SrCu [Pnma], neutral Cu vacancy (site 1 of 2), calculated in a cell of 32 atoms
functional: DFT-r2SCAN
greatest distance moved by any host atom: 0.244 Å

MgGeAs2 [Pna21]
functional: r2SCAN+rVV10
calculated direct gap E_g^dir: 1.34 eV

MgNb2Ni3 [P4/mmm], biaxially strained by -0.8% in the (001) plane
functional: HSEsol
minimum optical phonon frequency ω_min at the Γ point (imaginary modes negative): 98.74 cm⁻¹

CsBa2VCl8 [P2/m]
functional: r2SCAN+U+rVV10 shifted to the HSE06 gap
index of refraction at 589 nm along a principal axis tilted 9° from a: 1.75
refractive index at 589 nm nearly normal to the ab plane: 1.77
n (E ∥ b, λ = 589 nm): 1.77